1. beta-tin (I4₁/amd), under 3 GPa: DFT (r2SCAN) near-Fermi-level density of states (DOS, window half-width ≈ 0.2 eV) 0.421 states/eV per atom, avg. Fermi velocity vF 13.70 10⁵ m/s
2. divanadium carbide (P-3m1): optB88-vdW near-Fermi-level density of states (DOS, window half-width ≈ 0.2 eV) 0.501 states/eV per atom
3. NbOS, 2D sheet, bilayer, 180° twist, O on top of S: optB86b-vdW near-Fermi-level density of states (DOS, window half-width ≈ 0.2 eV) 1.196 states/eV per atom
4. intermetallic PdZnAl₆ (Pmmm): LDA (VWN) near-Fermi-level density of states (DOS, window half-width ≈ 0.2 eV) 0.347 states/eV per atom